## PaCo2 (I4_1/amd, No. 141)
r2SCAN results
largest atomic magnetic moment: 0.90 μB
magnetization: 0.22 T
magnitude of the spin polarisation P at the Fermi energy: 0.00 %

## ZrV2O5 (Pmc21)
r2SCAN+U results
largest atomic magnetic moment: 1.53 μB
magnetization: 0.00 T
lowest energy among non-FM spin configurations, referenced to FM: -2.2 meV per magnetic atom